Simulation summary

When BaCaHf2O6 in P4/mmm is calculated with DFT-PBE, the volume of the conventional unit cell is 144.1 Å³ and the number of formula units Z is 1.